Simulation summary

| Crystal | Space group | System | Theory | Result |
|---|---|---|---|---|
| monoclinic BaReO4F | C2/m, no. 12 | - | r²SCAN | number of 2p electrons per fluorine atom in filled states 5.8; centroid of the occupied F 2p PDOS (E_VBM = 0) -0.93 eV |
| NbV2B4 | Immm | (112) surface, ending in B over VB | r²SCAN | surface energy γ 2.86 J/m^2 |